| formula | symmetry | case | method | remark | result | lab value |
|---|---|---|---|---|---|---|
| KBe2H5 | C2 | - | r2SCAN | - | volume 11.0 Å³/atom | - |
| Al3As3SZn(100) slab | Pmn21 | - | r2SCAN | - | surface energy 0.66 J/m2 | - |
| tin(IV) chloride (SnCl4) | C2/c | external pressure of 3 GPa | rVV10 | without LO-TO splitting | top optical phonon 382 cm-1 | - |
| O24P6TiV3 | R3 | - | r2SCAN+U shifted to the HSE06 gap | - | refractive index at 589 nm (across c) 2.47; refractive index at 589 nm (along c) 2.56 | - |
| BaAgInSe3 | P21/m | electrons | HSE06 with spin–orbit coupling | - | Seebeck coefficient at 900 K (doping 1e+18 per cm³) -458 μV/K; Seebeck coefficient at 900 K (doping 1e+19 per cm³) -271 μV/K; Seebeck coefficient at 900 K (doping 1e+20 per cm³) -144 μV/K; Seebeck coefficient at 900 K (doping 1e+21 per cm³) -89 μV/K | - |
| Ag2NbO2(PO4) | C2/m | - | r2SCAN | - | electron mass (at 2° from c) 0.53 m_e; electron mass (along b) 0.82 m_e; electron mass (at 2° from the normal to the bc plane) 0.92 m_e | - |
| SnN2 | Pa-3 | at 600 K | r2SCAN | - | lattice thermal conductivity 25 W/(m K); isotopically pure lattice thermal conductivity 26 W/(m K); lattice thermal conductivity in 100 nm grains 12 W/(m K); lattice thermal diffusivity 7.3 mm²/s; isochoric heat capacity 3.37 MJ/(m³ K); heat capacity weighted anharmonic linewidth percent of frequency 1.5 | - |
| antiperovskite Ca3SnO | Pm-3m | - | HSE06 with spin–orbit coupling | - | undoped Seebeck coefficient (300 K) -9 μV/K; undoped Seebeck coefficient (600 K) -1 μV/K; undoped Seebeck coefficient (900 K) 5 μV/K | - |
| Al3PtSc2 | P63/mmc | - | r2SCAN | - | resistivity times mean free path along worst axis 31.4 ×10⁻¹⁶ Ω m²; spin polarisation of current 50 % | - |
| GeInLa4 | C2/c | - | r2SCAN | - | mean Bader basin volume (La) 30.9 Å³; mean Bader basin volume (In) 42.7 Å³; mean Bader basin volume (Ge) 30.0 Å³ | - |
| BaCoO8P2 | R-3 | - | r2SCAN+U | - | energy above hull 91 meV/atom; density 4.41 g/cm³ | - |
| amorphous (ZnO)0.78(HfO2)0.22 | - | - | r2SCAN+rVV10 | a learned potential made the glass | density 6.740 g/cm³; Young's modulus 97.614 GPa; mean coordination of the cations 4.603; mean bond length 2.016 Å; formation energy -2.164 eV/atom | - |
| K2PdSb2(021) slab | Cmcm | - | r2SCAN+rVV10 | - | surface energy 0.45 J/m2 | - |
| GaPtSn | F-43m | - | r2SCAN | - | colour CIELAB (L*) 76; colour CIELAB (a*) 3; colour CIELAB (b*) -4; colour CIELAB (C*) 5 | - |
| Pb3Y5 | P63/mcm | - | r2SCAN | metallic, and in good metals electrons carry most of the heat | bulk over shear modulus 1.42; longitudinal sound speed 4.01 km/s; transverse sound speed 2.42 km/s; mean sound speed 2.68 km/s; Debye temperature 258 K; minimum lattice thermal conductivity 0.52 W/(m K) | - |
| Ga2InSr8 | Imm2 | - | r2SCAN | - | plasma frequency 1.27 eV; rms Fermi velocity 2.70 ×10⁵ m/s; resistivity times mean free path 87.8 ×10⁻¹⁶ Ω m²; lowest plasma frequency 1.03 eV; highest plasma frequency 1.53 eV; resistivity times mean free path along best axis 59.0 ×10⁻¹⁶ Ω m² | - |
| BaCrO7P2 | P-1 | - | r2SCAN+U | - | elastic constant (C45) -5.2 GPa; elastic constant (C46) 3.6 GPa; elastic constant (C56) 5.6 GPa | - |
| CuGaTa4 | I422 | - | r2SCAN | - | nearest neighbours (Cu–Ga) 2.51 Å; nearest neighbours (Ta–Cu) 2.67 Å | - |
| rhombohedral RbNdS2 (0001)/tetragonal Ba2ZnN2 (110) interface | - | - | r2SCAN+rVV10 with HSE06 band edges | 4f levels left out | valence offset (film less substrate) 0.57 eV; conduction offset (film less substrate) 2.47 eV | - |
| Ga5MgNi | P4/mmm | - | r2SCAN | - | energy of formation -0.15 eV/atom | - |
| S4SnY2 | Fd-3m | - | r2SCAN+rVV10 | - | bulk modulus 59 GPa | - |
| GeIrLaN | P4/nmm | - | TM | - | theoretical band gap 0.00 eV | - |
| Co5NbPtTi | Pmm2 | - | PET-OMat-S (machine-learned potential) | - | volume 12.4 Å³/atom | - |
| Na3Nd3Se8Zr | R-3m | - | HSE06 | 4f levels left out | theoretical band gap 2.12 eV | - |
| BHKO9P2Sc | P-1 | - | r2SCAN | - | vibrational free energy (50 K) 112 meV/atom; vibrational free energy (100 K) 110 meV/atom; vibrational free energy (200 K) 103 meV/atom; vibrational free energy (298 K) 91 meV/atom; vibrational free energy (600 K) 23 meV/atom; vibrational free energy (1000 K) -117 meV/atom | - |
| CrEu6S14Si2 | P3 | - | r2SCAN | - | electrons per atom (filled shells, Eu 5d) 1.7; electrons per atom (filled shells, Eu 4f) 6.5; band centre from the Fermi level (filled shells, Eu 4f) -0.76 eV; electrons per atom (filled shells, Cr 3d) 4.7; band centre from the Fermi level (filled shells, Cr 3d) -2.08 eV; electrons per atom (filled shells, Si 3p) 2.1 | - |
| AgF5Pu | C2/c | - | r2SCAN+U | - | energy above hull 104 meV/atom; density 7.38 g/cm³ | - |
| Au2La2Zn | C2/m | - | r2SCAN | - | resistivity times mean free path along worst axis 23.3 ×10⁻¹⁶ Ω m² | - |
| Cu2SiTe3(011) slab | Imm2 | top layer half a plane of Cu, then Te and Cu | r2SCAN+rVV10 | - | work function 4.18 eV | - |
| rock-salt zirconium mononitride | Fm-3m | - | r2SCAN | - | elastic constant C33 555 GPa; elastic constant C44 125 GPa; elastic constant C66 125 GPa | C44 = 138 GPa (rock salt) |
| Al5MnRh4 | P4/mmm | - | r2SCAN with spin–orbit coupling | - | magnetic anisotropy constant 0.40 MJ/m³; magnetic anisotropy energy 0.33 meV per magnetic atom; magnetic anisotropy field 4.1 T; magnetic hardness parameter 2.86; bound on the energy product 12 kJ/m³; spin magnetisation 0.25 T | - |
| CoTa2 | I4/mcm | substitutional palladium on the cobalt site, substituted fraction x = 1/8 | PBEsol | doubtful: the average over energy may be far from the value at the Fermi level itself, and can even change the other way | density of states within about 0.4 eV of the Fermi level 0.894 states/eV per atom | - |